RhSbTe in Pmn2$_1$
functional: AM05
volume of the conventional unit cell: 135.3 Å³
number of atoms in the cell: 6

AlGaTe$_2$ in P4/nmm
functional: DFT (PBEsol)
volume of the conventional unit cell: 194.5 Å³
number of formula units Z: 2
volume per atom: 24.31 Å³

B2 RuTi in Pm$\bar{3}$m
functional: PET-OMat-S (machine-learned potential)
volume of the conventional unit cell (Z = 1): 29.24 Å³

PdRhIn2 in P4/mmm
functional: DFT (PBEsol)
volume of the conventional unit cell: 66.69 Å³
number of formula units Z: 1

Rb$_2$MgF$_4$ in Fd$\bar{3}$m
functional: r2SCAN meta-GGA
volume of the conventional unit cell: 1085 Å³
number of formula units Z: 8
volume per atom: 19.38 Å³

Lu$_2$HfCO$_2$ in P6$_3$/mmc
functional: r2SCAN meta-GGA
volume of the conventional unit cell (Z = 2): 156.2 Å³

RaMgPH in P3m1
functional: r2SCAN meta-GGA
volume of the conventional unit cell: 91.64 Å³
number of formula units Z: 1

Cs2AgSbCl6 double perovskite in Fm-3m
functional: MACE-MPA-0 (machine-learned potential)
volume of the conventional unit cell (40 atoms): 1295 Å³

SnAs in I4mm
functional: DFT (PBEsol)
volume of the conventional unit cell: 96.43 Å³
number of atoms in the cell: 4

CaCo$_2$Ga$_2$ in Fddd
functional: HSE06 hybrid DFT
volume of the conventional unit cell: 680.4 Å³
number of atoms in the cell: 40

BaZnPH in P3m1
functional: MACE-MPA-0+D3(BJ) (machine-learned potential)
volume of the conventional unit cell (Z = 1): 76.40 Å³

Ta3Co5 in Cmmm
functional: r2SCAN meta-GGA
volume of the conventional unit cell: 206.1 Å³
number of atoms in the cell: 16
volume per atom: 12.88 Å³